Calculated properties

When PuSr2Cl8 in C2/m, no. 12 is calculated with r2SCAN+rVV10, the net magnetization is 0.15 T.